{"compound": "Ti2MoVN4", "space_group": "P3m1", "method": "PBEsol+DMFT", "Sommerfeld parameter γ [mJ/(mol K²)]": 16.576}
{"compound": "Ba2SrCa", "space_group": "Cmmm", "method": "r²SCAN", "E_hull [meV/atom]": 25, "crystal binding energy relative to isolated atoms [eV per atom]": 1.98, "total density of states (TDOS) at EF [per eV per atom]": 0.86, "band value of the electronic specific heat coefficient [mJ/(mol K²)]": 8.08, "mass per unit volume [g cm⁻³]": 2.92}
{"compound": "Pr(SO4)Cl", "space_group": "P21/c", "method": "r²SCAN", "isochoric molar heat capacity at 50 K [J/(mol K)]": 28.0, "isochoric molar heat capacity at 100 K [J/(mol K)]": 65.8, "isochoric molar heat capacity at 200 K [J/(mol K)]": 102.9, "isochoric molar heat capacity at 298 K [J/(mol K)]": 123.2, "isochoric molar heat capacity at 600 K [J/(mol K)]": 153.3, "isochoric molar heat capacity at 1000 K [J/(mol K)]": 165.9}
{"compound": "Pt3In(s)", "method": "r²SCAN", "volume change on formation from the elements [%]": -10.3, "formation energy relative to the pure elements [kJ/mol]": -167.6, "E(compound) − E(competing phases) [kJ/mol]": -26.8, "elastic modulus [GPa]": 189, "bulk modulus [GPa]": 219, "shear modulus (μ) [GPa]": 70}
{"compound": "CaCu2Al", "space_group": "P63/mmc", "system": "element: Al", "method": "r2SCAN, harmonic, at constant volume", "lattice specific heat at 298 K in the harmonic approximation (r2SCAN) [J/(mol K)]": 93.2}
{"compound": "Sr2CaS3", "space_group": "P-3m1", "method": "r²SCAN", "lowest zone-center optical phonon frequency (negative if imaginary) [cm-1]": 92.33, "directionally averaged linear coefficient of thermal expansion (CTE) at 300 K [ppm/°C]": 12.87, "basal-plane linear expansion coefficient α⊥ at 300 K [ppm/°C]": 12.94, "linear thermal expansion coefficient parallel to the c axis at 300 K [ppm/°C]": 12.73, "mean Gruneisen parameter ⟨γ⟩ (300 K)": 1.426, "isobaric heat capacity at 300 K [J/(mol K)]": 142.92}
{"compound": "RhPdNiAl", "space_group": "F-43m", "system": "(110) surface, 4.2 Å film", "method": "PBEsol+DMFT", "Sommerfeld parameter γ [mJ/(mol K²)]": 45.92}
{"compound": "VCo3Pd2", "space_group": "C2/m", "method": "PBEsol+DMFT", "Sommerfeld parameter γ [mJ/(mol K²)]": 42.822}